| Formula | Symmetry | Theory | Formation energy [eV per atom] |
|---|---|---|---|
| Th2PaAuAs2 | P-3m1 | r2SCAN+rVV10 | -1.06 |